{"compound": "Hf4MnPd15", "space_group": "P4/mmm, No. 123", "method": "r2SCAN", "plasma energy [eV]": 3.34, "RMS Fermi velocity [×10⁵ m/s]": 6.78, "interconnect figure of merit ρλ [×10⁻¹⁶ Ω m²]": 31.3, "minimum plasma energy ħω_p [eV]": 2.77, "Drude plasma energy (maximum over directions) [eV]": 3.59, "ρλ product along the best axis [×10⁻¹⁶ Ω m²]": 26.4}
{"compound": "Fe3Rh4Ir2", "space_group": "C2/m, No. 12", "method": "r2SCAN", "plasma energy [eV]": 3.65, "RMS Fermi velocity [×10⁵ m/s]": 2.73, "interconnect figure of merit ρλ [×10⁻¹⁶ Ω m²]": 11.8, "minimum plasma energy ħω_p [eV]": 1.84, "Drude plasma energy (maximum over directions) [eV]": 5.49, "ρλ product along the best axis [×10⁻¹⁶ Ω m²]": 5.92}
{"compound": "Ba2RhAu", "space_group": "Amm2, No. 38", "method": "r2SCAN", "plasma energy [eV]": 1.69, "RMS Fermi velocity [×10⁵ m/s]": 4.08, "interconnect figure of merit ρλ [×10⁻¹⁶ Ω m²]": 73.4, "minimum plasma energy ħω_p [eV]": 1.28, "Drude plasma energy (maximum over directions) [eV]": 2.23, "ρλ product along the best axis [×10⁻¹⁶ Ω m²]": 44.5}
{"compound": "Sc2MgAl", "space_group": "P4/mmm, No. 123", "method": "r2SCAN", "plasma energy [eV]": 4.07, "RMS Fermi velocity [×10⁵ m/s]": 4.42, "interconnect figure of merit ρλ [×10⁻¹⁶ Ω m²]": 13.7, "minimum plasma energy ħω_p [eV]": 4.01, "Drude plasma energy (maximum over directions) [eV]": 4.17, "ρλ product along the best axis [×10⁻¹⁶ Ω m²]": 13.2}
{"compound": "Mn2FeB2", "space_group": "P4/mbm, No. 127", "method": "r2SCAN", "plasma energy [eV]": 3.53, "RMS Fermi velocity [×10⁵ m/s]": 2.80, "interconnect figure of merit ρλ [×10⁻¹⁶ Ω m²]": 12.4, "minimum plasma energy ħω_p [eV]": 3.44, "Drude plasma energy (maximum over directions) [eV]": 3.70, "ρλ product along the best axis [×10⁻¹⁶ Ω m²]": 11.6}
{"compound": "Ba2AuSn2", "space_group": "C2/m, No. 12", "method": "r2SCAN", "plasma energy [eV]": 1.93, "RMS Fermi velocity [×10⁵ m/s]": 2.75, "interconnect figure of merit ρλ [×10⁻¹⁶ Ω m²]": 40.2, "minimum plasma energy ħω_p [eV]": 1.29, "Drude plasma energy (maximum over directions) [eV]": 2.54, "ρλ product along the best axis [×10⁻¹⁶ Ω m²]": 26.6}
{"compound": "Ba8Zn2Ga", "space_group": "C2/m, No. 12", "method": "r2SCAN", "plasma energy [eV]": 1.59, "RMS Fermi velocity [×10⁵ m/s]": 2.13, "interconnect figure of merit ρλ [×10⁻¹⁶ Ω m²]": 45.0, "minimum plasma energy ħω_p [eV]": 1.30, "Drude plasma energy (maximum over directions) [eV]": 1.94, "ρλ product along the best axis [×10⁻¹⁶ Ω m²]": 31.2}
{"compound": "TaNi9Al2", "space_group": "P4/mmm, No. 123", "method": "r2SCAN", "plasma energy [eV]": 2.44, "RMS Fermi velocity [×10⁵ m/s]": 2.33, "interconnect figure of merit ρλ [×10⁻¹⁶ Ω m²]": 26.1, "minimum plasma energy ħω_p [eV]": 2.05, "Drude plasma energy (maximum over directions) [eV]": 2.61, "ρλ product along the best axis [×10⁻¹⁶ Ω m²]": 22.3}